[r2SCAN+rVV10 with HSE06 band edges] NaI (100) [Fm-3m]/Ca2V2O7 (101) [P-1] interface: valence band lineup (NaI measured from Ca2V2O7) = 1.70 eV, conduction band lineup (NaI measured from Ca2V2O7) = 1.65 eV
[r2SCAN+rVV10] ZnTe (110) [F-43m] on a Na2Se (111) [Fm-3m] substrate, coincidence cell 3: W_sep = 0.193 J m⁻², shortest distance across the interface = 3.09 Å, interfacial dipole = 0.285 eV
[HSE06] Pb2CdS3 (#44), (100) slab, 8.4 Å slab: VBM depth below vacuum = 5.19 eV
[r2SCAN] CsBeVO4 (Pnma): shortest Be–O distance = 1.62 Å, shortest V–O distance = 1.68 Å, shortest Cs–O distance = 3.15 Å
[r2SCAN] DyCo3Ga2 (#191): bulk modulus = 134 GPa
[r2SCAN] Ca3Zn2Al4 (C2/m): shortest Zn–Al distance = 2.64 Å, shortest Ca–Al distance = 3.06 Å
[HSE06] Cs2AgMgF6 (#123): calculated smallest direct band-gap energy E_g,dir = 1.90 eV
[r2SCAN] HfCo2B2 (#139): density of states at the Fermi energy including spin-orbit interaction = 0.32 per eV per atom, cohesive energy including spin-orbit coupling = 6.16 eV per atom
[r2SCAN] Li2Sn (#63): density of states at the Fermi energy including spin-orbit interaction = 0.16 per eV per atom
[r2SCAN+rVV10 with HSE06 band edges] Ba3In2P4 (C2/c), interstitial In, in the growth that favours it most (remark: further charges may be stable): formation energy at the VBM for charge state +3 = -0.29 eV, formation energy at the VBM for charge state +2 = 0.39 eV, formation energy at the VBM for charge state +1 = 1.04 eV, formation energy at the VBM for charge state 0 = 2.44 eV, formation energy at the VBM for charge state -1 = 4.04 eV
[r2SCAN] La3Ni7Ru2 (#166): interband part of Im ε(ω) at a photon energy of 0.5 eV = 82, interband part of Im ε(ω) at a photon energy of 0.75 eV = 70, interband part of Im ε(ω) at a photon energy of 1 eV = 57, interband part of Im ε(ω) at a photon energy of 1.25 eV = 56, interband part of Im ε(ω) at a photon energy of 1.5 eV = 41, interband part of Im ε(ω) at a photon energy of 2 eV = 27
[r2SCAN+rVV10] TiOF2 (C2221): energy offset between the first and second valence bands = 0.00 eV
[r2SCAN+rVV10] Ba3Sr3Sb2N2 (#194): shear modulus μ = 33 GPa, Young modulus = 78 GPa
[r2SCAN+rVV10] CaNiCN (#129), (100) slab, 6.8 Å slab: surface energy = 1.76 J m⁻²
[vdW-DF2] CdI2-type TiCl2 (P-3m1) (remark: it relaxed far from the starting structure): μ_spin(Ti) = 1.42 μ_B
[PBEsol] CaIr2SiGe (#107), (100) plane strained biaxially by +2%: minimum optical phonon frequency ω_min at the Γ point (imaginary modes negative) = 118.0 cm^-1
[HSE06] BiScO4 (P2/c): enthalpy of formation = -1.97 eV per atom
[HSE06] Ga in place of Si at the interface of SiO2 on Si(110), abrupt model, 1.59×10¹⁴ per cm² (remark: includes band bending; an idealized interface; this method failed its lab check): dopant-induced potential step at the SiO2/Si interface (positive when SiO2 bands rise relative to Si) = 0.23 eV
[HSE06 + spin-orbit coupling] CuGaS2 (#31): conductivity-to-relaxation-time ratio (undoped, a direction, 600 K) = 0.0050 ×10¹⁸ per Ω m s, conductivity-to-relaxation-time ratio (undoped, a direction, 900 K) = 0.092 ×10¹⁸ per Ω m s, intrinsic b-axis conductivity per unit relaxation time (σ_b/τ) at T = 600 K = 0.0022 ×10¹⁸ per Ω m s, intrinsic b-axis conductivity per unit relaxation time (σ_b/τ) at T = 900 K = 0.038 ×10¹⁸ per Ω m s, conductivity-to-relaxation-time ratio (undoped, c direction, 600 K) = 0.0033 ×10¹⁸ per Ω m s, conductivity-to-relaxation-time ratio (undoped, c direction, 900 K) = 0.057 ×10¹⁸ per Ω m s
[r2SCAN] Sr2(Cl2)(SeO4)2 (#12): electron band mass = 4.10 m_0
[r2SCAN+rVV10] a-In2O3-ZrO2-HfO2 (20 mol% ZrO2 and 13.3 mol% HfO2, balance In2O3) (remark: a learned potential made the glass; this method failed its lab check; its conductivities tend to be low): thermal conductivity (Allen-Feldman, 600 K) = 0.947 W/mK
[HSE06] Pb4Hf3TiO12 (#6): calculated energy band gap = 3.93 eV
[r2SCAN] La4Rh3Cu (#25): electric field gradient V_zz at Cu = 4.97 ×10²¹ V/m², (V_xx − V_yy)/V_zz at the Cu site = 0.27, absolute value of the nuclear quadrupole coupling constant of copper = 26.4 MHz, highest-frequency Cu NQR line = 13.4 MHz
[r2SCAN+rVV10] Pd (111)–brookite-type TiO2 (110) interface: film–substrate separation = 1.93 Å
[r2SCAN+rVV10] C7H5Cl2O2Re (#11): b-axis electron effective mass = 1.8 m_0, effective electron mass at 7° to the c direction = 1.9 m_0, effective mass of electrons at an angle of 7° to the normal of the (100) plane = 2.4 m_0
[r2SCAN] Li5OsO5 (#12): cohesive energy including spin-orbit coupling = 4.58 eV per atom
[HSE06] ScWN3 (P21/m), W on N's site, site 2e at 0.78 0.25 0.76 (remark: further charges may be stable): ε(+/0) − E_v = 1.99 eV, E_c − ε(+/0) = 0.59 eV
[r2SCAN] Sc2MgPd5 (#55): ω_p = 1.88 eV, root-mean-square Fermi velocity = 3.13 ×10⁵ m/s, electrical resistivity times electron MFP = 50.3 ×10⁻¹⁶ Ω m², minimum plasma frequency = 1.63 eV, ω_p,max = 2.11 eV, product of bulk resistivity and mean free path (ρ_0λ) along the optimal axis = 40.7 ×10⁻¹⁶ Ω m²
[r2SCAN] SrGa4O7 (#15): rms displacement u_rms of Sr along [100] at T = 298 K = 0.102 Å, rms vibrational amplitude of Sr in the b direction at 298 K = 0.089 Å, rms thermal displacement of Sr atoms parallel to c at 298 K = 0.088 Å, rms displacement u_rms of Ga along [100] at T = 298 K = 0.083 Å, rms vibrational amplitude of Ga in the b direction at 298 K = 0.079 Å, rms thermal displacement of Ga atoms parallel to c at 298 K = 0.076 Å
[r2SCAN] Sr2RhAu (#11): bulk modulus = 43 GPa
[LDA] Ta3W2Mo3 (#71), (010) slab, 6.7 Å slab (remark: doubtful: it includes the strain energy of another functional's geometry): surface energy = 3.58 J m⁻²
[r2SCAN] Sr3Y2Sb4 (P21/m): enthalpy of formation = -1.25 eV per atom